DFT results

rhombohedral hafnium nitride Hf4N3 (space group R-3m), spin-orbit: if heavy by the Boltzmann equation for a metal (on r2SCAN's electron-phonon coupling, with PBEsol's spin-orbit correction) => intrinsic (phonon-limited) resistivity ρ_e-ph at T = 300 K (r²SCAN plus SOC correction, if any) 35.96 μΩ-cm, intrinsic (phonon-limited) resistivity along the easy transport direction at 300 K 28.18 μΩ-cm, maximum-to-minimum directional resistivity ratio 1.48, electron MFP at 300 K (r²SCAN, incl. SOC correction if any) 4.6 nm, r2SCAN Drude scattering time τ of electrons at 300 K, including any SOC correction 7.8 fs, electrical resistivity of a square nanowire 8 nm wide at 300 K (r2SCAN, with any SOC correction) 44.5 μΩ-cm
tetragonal yttrium copper silicide YCu2Si2 (space group I4/mmm), spin-orbit: if heavy by phonons alone in r2SCAN, at 300 K => intrinsic (phonon-limited) resistivity ρ_e-ph at T = 300 K (r²SCAN plus SOC correction, if any) 9.88 μΩ-cm, electron MFP at 300 K (r²SCAN, incl. SOC correction if any) 17.0 nm
rhombohedral titanium niobium carbide TiNb3C4 (space group R-3m), spin-orbit: if heavy by phonons alone in r2SCAN, at 300 K => intrinsic (phonon-limited) resistivity ρ_e-ph at T = 300 K (r²SCAN plus SOC correction, if any) 25.76 μΩ-cm, electron MFP at 300 K (r²SCAN, incl. SOC correction if any) 3.7 nm
Ti2GaB2 (space group P-6m2), spin-orbit: if heavy by phonons alone in r2SCAN, at 300 K => intrinsic (phonon-limited) resistivity ρ_e-ph at T = 300 K (r²SCAN plus SOC correction, if any) 18.16 μΩ-cm, electron MFP at 300 K (r²SCAN, incl. SOC correction if any) 9.6 nm